La3Si6N11 [P4bm] was studied in r2SCAN meta-GGA (remark: signs depend on the cell's orientation), where its Pockels coefficient (r33) equals -2.16 pm/V, its Pockels coefficient (r13) equals -2.01 pm/V and its Pockels coefficient (r51) equals -0.82 pm/V.
Within r2SCAN meta-GGA, rhombohedral Ca3SiO5 (remark: signs depend on the cell's orientation) is found to have a Pockels coefficient (r33) of 1.86 pm/V, a Pockels coefficient (r13) of -1.16 pm/V, a Pockels coefficient (r51) of -0.82 pm/V and a Pockels coefficient (r22) of -0.52 pm/V.
Ba4PdP2 [I-42d] was studied in r2SCAN and r2SCAN+rVV10 (remark: signs depend on the cell's orientation), where its Pockels coefficient (r63) equals -1.88 pm/V and its Pockels coefficient (r41) equals -0.22 pm/V.
Within r2SCAN meta-GGA, Ag2CuPO4 [P1] (remark: signs depend on the cell's orientation) is found to have a Pockels coefficient (r32) of -1.81 pm/V, a Pockels coefficient (r21) of 1.53 pm/V, a Pockels coefficient (r33) of 1.27 pm/V, a Pockels coefficient (r12) of -0.96 pm/V, a Pockels coefficient (r63) of 0.68 pm/V and a Pockels coefficient (r13) of 0.64 pm/V.
Within r2SCAN and r2SCAN+rVV10, GaSiAsSe [P3m1] (remark: signs depend on the cell's orientation) is found to have a Pockels coefficient (r51) of -0.47 pm/V, a Pockels coefficient (r13) of -0.28 pm/V, a Pockels coefficient (r22) of -0.11 pm/V and a Pockels coefficient (r33) of 0.07 pm/V.
Within r2SCAN meta-GGA, Ho3CuSiS7 [P6_3] (remark: signs depend on the cell's orientation) is found to have a Pockels coefficient (r33) of -1.31 pm/V, a Pockels coefficient (r13) of 0.87 pm/V, a Pockels coefficient (r51) of 0.04 pm/V and a Pockels coefficient (r41) of -0.01 pm/V.
Within r2SCAN meta-GGA, irarsite (IrAsS) [P213] (remark: signs depend on the cell's orientation) is found to have a Pockels coefficient (r41) of 0.10 pm/V.
Within r2SCAN and r2SCAN+rVV10, KNdSiS4 [P2_1] (remark: signs depend on the cell's orientation) is found to have a Pockels coefficient (r63) of -0.17 pm/V and a Pockels coefficient (r41) of -0.09 pm/V.